Simulation summary

We ran r2SCAN+rVV10 on Ag3AuIn2Ga2Te8 in P-4 (temperature: 300) and found that its κ_L along the highest-κ direction at 300 K (r2SCAN, BTE) is 0.55 W/m·K, its isotropic average of the lattice thermal conductivity tensor at 300 K without isotopic disorder (phonon Boltzmann equation, r2SCAN meta-GGA) is 0.51 W/m·K, its fractional four-phonon contribution to the inverse lifetime of heat-carrying phonons at 300 K from Boltzmann transport theory at the r2SCAN level is 29.0 %, its phonon mean-free-path at a normalised accumulated thermal conductivity of 0.5 at 300 K (Peierls–Boltzmann equation, r²SCAN) is 6.4 nm, its lattice thermal conductivity along the a axis at 300 K from the Boltzmann transport equation with r2SCAN is 0.55 W/m·K and its b-axis κ_l at T = 300 K obtained by solving the BTE with the r²SCAN functional is 0.55 W/m·K. When AlSbO₄ in I4₁md, No. 109 (temperature: 300) is calculated with r2SCAN, the κ_L along the highest-κ direction at 300 K (r2SCAN, BTE) is 31.20 W/m·K, the isotropic average of the lattice thermal conductivity tensor at 300 K without isotopic disorder (phonon Boltzmann equation, r2SCAN meta-GGA) is 28.76 W/m·K, the fractional four-phonon contribution to the inverse lifetime of heat-carrying phonons at 300 K from Boltzmann transport theory at the r2SCAN level is 1.9 %, the phonon mean-free-path at a normalised accumulated thermal conductivity of 0.5 at 300 K (Peierls–Boltzmann equation, r²SCAN) is 81.1 nm, the lattice thermal conductivity along the a axis at 300 K from the Boltzmann transport equation with r2SCAN is 27.23 W/m·K and the b-axis κ_l at T = 300 K obtained by solving the BTE with the r²SCAN functional is 27.23 W/m·K. When ZnBeTe₂ in I-42d, No. 122 (temperature: 300) is calculated with r2SCAN, the κ_L along the highest-κ direction at 300 K (r2SCAN, BTE) is 16.05 W/m·K, the isotropic average of the lattice thermal conductivity tensor at 300 K without isotopic disorder (phonon Boltzmann equation, r2SCAN meta-GGA) is 16.69 W/m·K, the fractional four-phonon contribution to the inverse lifetime of heat-carrying phonons at 300 K from Boltzmann transport theory at the r2SCAN level is 9.1 %, the phonon mean-free-path at a normalised accumulated thermal conductivity of 0.5 at 300 K (Peierls–Boltzmann equation, r²SCAN) is 180.3 nm, the lattice thermal conductivity along the a axis at 300 K from the Boltzmann transport equation with r2SCAN is 16.05 W/m·K and the b-axis κ_l at T = 300 K obtained by solving the BTE with the r²SCAN functional is 16.05 W/m·K. We ran r2SCAN+rVV10 on Al₂BiSb in I-42d, No. 122 and found that its κ_L along the highest-κ direction at 300 K (r2SCAN, BTE) is 19.00 W/m·K. We ran r2SCAN on BaBS₃ in P2₁/c, No. 14 (temperature: 300) and found that its κ_L along the highest-κ direction at 300 K (r2SCAN, BTE) is 1.62 W/m·K, its isotropic average of the lattice thermal conductivity tensor at 300 K without isotopic disorder (phonon Boltzmann equation, r2SCAN meta-GGA) is 0.99 W/m·K, its fractional four-phonon contribution to the inverse lifetime of heat-carrying phonons at 300 K from Boltzmann transport theory at the r2SCAN level is 14.8 %, its phonon mean-free-path at a normalised accumulated thermal conductivity of 0.5 at 300 K (Peierls–Boltzmann equation, r²SCAN) is 14.5 nm, its lattice thermal conductivity along the a axis at 300 K from the Boltzmann transport equation with r2SCAN is 1.04 W/m·K and its b-axis κ_l at T = 300 K obtained by solving the BTE with the r²SCAN functional is 0.81 W/m·K. When Cd₄SeS₃ in I-42m, No. 121 (temperature: 300, grain: 50) is calculated with r2SCAN, the κ_L along the highest-κ direction at 300 K (r2SCAN, BTE) is 8.66 W/m·K, the isotropic average of the lattice thermal conductivity tensor at 300 K without isotopic disorder (phonon Boltzmann equation, r2SCAN meta-GGA) is 8.81 W/m·K, the fractional four-phonon contribution to the inverse lifetime of heat-carrying phonons at 300 K from Boltzmann transport theory at the r2SCAN level is 32.3 %, the phonon mean-free-path at a normalised accumulated thermal conductivity of 0.5 at 300 K (Peierls–Boltzmann equation, r²SCAN) is 211.1 nm, the lattice thermal conductivity along the a axis at 300 K from the Boltzmann transport equation with r2SCAN is 8.66 W/m·K and the b-axis κ_l at T = 300 K obtained by solving the BTE with the r²SCAN functional is 8.66 W/m·K. When Cs₂RbAg₂GaS₄ in P2₁/c, No. 14 (temperature: 300) is calculated with r2SCAN+rVV10, the κ_L along the highest-κ direction at 300 K (r2SCAN, BTE) is 0.32 W/m·K, the isotropic average of the lattice thermal conductivity tensor at 300 K without isotopic disorder (phonon Boltzmann equation, r2SCAN meta-GGA) is 0.29 W/m·K, the fractional four-phonon contribution to the inverse lifetime of heat-carrying phonons at 300 K from Boltzmann transport theory at the r2SCAN level is 22.9 %, the phonon mean-free-path at a normalised accumulated thermal conductivity of 0.5 at 300 K (Peierls–Boltzmann equation, r²SCAN) is 6.7 nm, the lattice thermal conductivity along the a axis at 300 K from the Boltzmann transport equation with r2SCAN is 0.31 W/m·K and the b-axis κ_l at T = 300 K obtained by solving the BTE with the r²SCAN functional is 0.32 W/m·K. When In₂CTe in I-42d, No. 122 is calculated with r2SCAN, the κ_L along the highest-κ direction at 300 K (r2SCAN, BTE) is 7.54 W/m·K. We ran r2SCAN on CaSmAlO₄ in I4mm, No. 107 and found that its κ_L along the highest-κ direction at 300 K (r2SCAN, BTE) is 7.38 W/m·K. We ran r2SCAN on SrAgO₂ in C2/m, No. 12 and found that its κ_L along the highest-κ direction at 300 K (r2SCAN, BTE) is 6.55 W/m·K. We ran r2SCAN+rVV10 on Zn₂TeSe in I-42d, No. 122 (temperature: 300) and found that its κ_L along the highest-κ direction at 300 K (r2SCAN, BTE) is 11.66 W/m·K, its isotropic average of the lattice thermal conductivity tensor at 300 K without isotopic disorder (phonon Boltzmann equation, r2SCAN meta-GGA) is 12.04 W/m·K, its fractional four-phonon contribution to the inverse lifetime of heat-carrying phonons at 300 K from Boltzmann transport theory at the r2SCAN level is 15.3 %, its phonon mean-free-path at a normalised accumulated thermal conductivity of 0.5 at 300 K (Peierls–Boltzmann equation, r²SCAN) is 118.1 nm, its lattice thermal conductivity along the a axis at 300 K from the Boltzmann transport equation with r2SCAN is 11.66 W/m·K and its b-axis κ_l at T = 300 K obtained by solving the BTE with the r²SCAN functional is 11.66 W/m·K. When AuScO₂ in R-3m, No. 166 (temperature: 300) is calculated with r2SCAN, the κ_L along the highest-κ direction at 300 K (r2SCAN, BTE) is 21.97 W/m·K, the isotropic average of the lattice thermal conductivity tensor at 300 K without isotopic disorder (phonon Boltzmann equation, r2SCAN meta-GGA) is 17.68 W/m·K, the fractional four-phonon contribution to the inverse lifetime of heat-carrying phonons at 300 K from Boltzmann transport theory at the r2SCAN level is 13.5 %, the phonon mean-free-path at a normalised accumulated thermal conductivity of 0.5 at 300 K (Peierls–Boltzmann equation, r²SCAN) is 43.3 nm, the lattice thermal conductivity along the a axis at 300 K from the Boltzmann transport equation with r2SCAN is 15.53 W/m·K and the b-axis κ_l at T = 300 K obtained by solving the BTE with the r²SCAN functional is 15.53 W/m·K. When colquiriite-type LiSrAlF₆ is calculated with r2SCAN, the κ_L along the highest-κ direction at 300 K (r2SCAN, BTE) is 2.53 W/m·K. When HgZn₂Se₃ in Cc, No. 9 (temperature: 300) is calculated with r2SCAN, the κ_L along the highest-κ direction at 300 K (r2SCAN, BTE) is 1.81 W/m·K, the isotropic average of the lattice thermal conductivity tensor at 300 K without isotopic disorder (phonon Boltzmann equation, r2SCAN meta-GGA) is 1.62 W/m·K, the fractional four-phonon contribution to the inverse lifetime of heat-carrying phonons at 300 K from Boltzmann transport theory at the r2SCAN level is 23.2 %, the phonon mean-free-path at a normalised accumulated thermal conductivity of 0.5 at 300 K (Peierls–Boltzmann equation, r²SCAN) is 61.4 nm, the lattice thermal conductivity along the a axis at 300 K from the Boltzmann transport equation with r2SCAN is 1.65 W/m·K and the b-axis κ_l at T = 300 K obtained by solving the BTE with the r²SCAN functional is 1.37 W/m·K. We ran r2SCAN on ZrSnO4 in Cmmm (temperature: 300, grain: 20) and found that its κ_L along the highest-κ direction at 300 K (r2SCAN, BTE) is 30.27 W/m·K, its isotropic average of the lattice thermal conductivity tensor at 300 K without isotopic disorder (phonon Boltzmann equation, r2SCAN meta-GGA) is 22.93 W/m·K, its fractional four-phonon contribution to the inverse lifetime of heat-carrying phonons at 300 K from Boltzmann transport theory at the r2SCAN level is 4.4 %, its phonon mean-free-path at a normalised accumulated thermal conductivity of 0.5 at 300 K (Peierls–Boltzmann equation, r²SCAN) is 52.6 nm, its lattice thermal conductivity along the a axis at 300 K from the Boltzmann transport equation with r2SCAN is 18.57 W/m·K and its b-axis κ_l at T = 300 K obtained by solving the BTE with the r²SCAN functional is 18.20 W/m·K. When Hg₃ZnS₄ in I-42m, No. 121 (temperature: 300) is calculated with r2SCAN+rVV10, the κ_L along the highest-κ direction at 300 K (r2SCAN, BTE) is 0.48 W/m·K, the isotropic average of the lattice thermal conductivity tensor at 300 K without isotopic disorder (phonon Boltzmann equation, r2SCAN meta-GGA) is 0.46 W/m·K, the fractional four-phonon contribution to the inverse lifetime of heat-carrying phonons at 300 K from Boltzmann transport theory at the r2SCAN level is 45.0 %, the phonon mean-free-path at a normalised accumulated thermal conductivity of 0.5 at 300 K (Peierls–Boltzmann equation, r²SCAN) is 5.4 nm, the lattice thermal conductivity along the a axis at 300 K from the Boltzmann transport equation with r2SCAN is 0.48 W/m·K and the b-axis κ_l at T = 300 K obtained by solving the BTE with the r²SCAN functional is 0.48 W/m·K. We ran r2SCAN on wurtzite AlN in P6₃mc, No. 186 and found that its κ_L along the highest-κ direction at 300 K (r2SCAN, BTE) is 341.64 W/m·K. When β-Li₃TaO₄ is calculated with r2SCAN, the κ_L along the highest-κ direction at 300 K (r2SCAN, BTE) is 3.09 W/m·K. We ran r2SCAN on CuMg₂GaS₄ in I-42m, No. 121 and found that its κ_L along the highest-κ direction at 300 K (r2SCAN, BTE) is 6.85 W/m·K and its lattice thermal conductivity enhancement on isotopic purification at 300 K (r2SCAN) is 1.09 %. We ran r2SCAN on Ca5Sb2Te2 in Cmce and found that its κ_L along the highest-κ direction at 300 K (r2SCAN, BTE) is 1.00 W/m·K. We ran r2SCAN on Ga₂Si₂O₇ in P2₁/c, No. 14 and found that its κ_L along the highest-κ direction at 300 K (r2SCAN, BTE) is 11.53 W/m·K and its fraction of bulk lattice thermal conductivity retained at a grain size of 50 nm at 300 K (r2SCAN) is 44.2 %. When MgCuAs in Pnma, No. 62 is calculated with r2SCAN, the κ_L along the highest-κ direction at 300 K (r2SCAN, BTE) is 1.25 W/m·K. We ran r2SCAN on CuNb₃O₈ in P2₁/c, No. 14 and found that its κ_L along the highest-κ direction at 300 K (r2SCAN, BTE) is 2.44 W/m·K. We ran r2SCAN on Be₆TiGe₂O₁₂ in P-1, No. 2 (temperature: 300) and found that its κ_L along the highest-κ direction at 300 K (r2SCAN, BTE) is 26.01 W/m·K, its isotropic average of the lattice thermal conductivity tensor at 300 K without isotopic disorder (phonon Boltzmann equation, r2SCAN meta-GGA) is 22.39 W/m·K, its fractional four-phonon contribution to the inverse lifetime of heat-carrying phonons at 300 K from Boltzmann transport theory at the r2SCAN level is 3.0 %, its phonon mean-free-path at a normalised accumulated thermal conductivity of 0.5 at 300 K (Peierls–Boltzmann equation, r²SCAN) is 126.7 nm, its lattice thermal conductivity along the a axis at 300 K from the Boltzmann transport equation with r2SCAN is 20.93 W/m·K and its b-axis κ_l at T = 300 K obtained by solving the BTE with the r²SCAN functional is 20.22 W/m·K. When As₂O₅ in P4₁2₁2, No. 92 is calculated with r2SCAN, the κ_L along the highest-κ direction at 300 K (r2SCAN, BTE) is 8.67 W/m·K. We ran r2SCAN+rVV10 on ZnIn2SnP4 in Pmn21 (temperature: 300) and found that its κ_L along the highest-κ direction at 300 K (r2SCAN, BTE) is 38.94 W/m·K, its isotropic average of the lattice thermal conductivity tensor at 300 K without isotopic disorder (phonon Boltzmann equation, r2SCAN meta-GGA) is 38.99 W/m·K, its fractional four-phonon contribution to the inverse lifetime of heat-carrying phonons at 300 K from Boltzmann transport theory at the r2SCAN level is 21.6 %, its phonon mean-free-path at a normalised accumulated thermal conductivity of 0.5 at 300 K (Peierls–Boltzmann equation, r²SCAN) is 517.6 nm, its lattice thermal conductivity along the a axis at 300 K from the Boltzmann transport equation with r2SCAN is 37.64 W/m·K and its b-axis κ_l at T = 300 K obtained by solving the BTE with the r²SCAN functional is 38.94 W/m·K. We ran r2SCAN on LiInSiO₄ olivine and found that its κ_L along the highest-κ direction at 300 K (r2SCAN, BTE) is 4.43 W/m·K.